First-principles data

Ca1 Cu2 La2 O6 in I4/mmm | r2SCAN | bulk modulus: 148 GPa
BiPt2O4 in I41/a | r2SCAN | bulk modulus: 166 GPa
Ga1 Mg1 Sc2 in P4/mmm | HSE06 | bulk modulus: 67 GPa
Bi12 Pt4 Sr1 in Im-3 | r²SCAN+rVV10 | bulk modulus: 76 GPa
Na2 O5 Os1 in P21/c | r2SCAN | bulk modulus: 37 GPa
Ba2RhNbO6 in Fm-3m | r2SCAN | bulk modulus: 176 GPa
C26H32F2S2 in P-1 | r²SCAN+rVV10 | bulk modulus: 12 GPa
Ni5Cu3 in R-3m | SevenNet-0 (machine-learned potential) | bulk modulus: 183 GPa
Li2 Na1 Sb2 Y1 in P-3m1 | PBEsol | bulk modulus: 42 GPa
Al3 Cu1 Ni2 in P4/mmm | r2SCAN | bulk modulus: 163 GPa
Cs2KCoH6 in Fm-3m | LDA | bulk modulus: 29 GPa
B1 Fe6 Ge2 in P-62m | SevenNet-0 (machine-learned potential) | bulk modulus: 166 GPa
Ga2 Mg1 Se3 Te1 in C2 | PET-OMat-S (machine-learned potential) | bulk modulus: 31 GPa
Al1 In1 Mo1 O6 in P42nm | r2SCAN | bulk modulus: 211 GPa
As4 Hf3 Y4 Zr1 in C2/m | PET-OMat-S (machine-learned potential) | bulk modulus: 92 GPa
SrCaAg4S4 in C2/m | PET-OMAD-S+D3(BJ) (machine-learned potential) | bulk modulus: 74 GPa
Cu3 P6 Si3 Sn2 in I-43m | r²SCAN+rVV10 | bulk modulus: 86 GPa
La4As3 in I-43d | PBEsol | bulk modulus: 69 GPa
hexagonal close-packed technetium | r²SCAN+D3 | bulk modulus: 328 GPa; vs measured: bulk modulus 281 GPa (hcp, polycrystal, 298 K)
La2 Pd3 Sb1 in P63/mmc | r2SCAN | bulk modulus: 87 GPa
Sb2 Se1 Sn4 Te1 in Fmm2 | r²SCAN+rVV10 | bulk modulus: 48 GPa
La1 O6 Sb1 Sn1 in P312 | r2SCAN | bulk modulus: 140 GPa
BaGaO3 in Pm-3m | PBEsol | bulk modulus: 140 GPa
Sr2Ta2O7 (strontium pyrotantalate) in P21/c | r2SCAN | bulk modulus: 125 GPa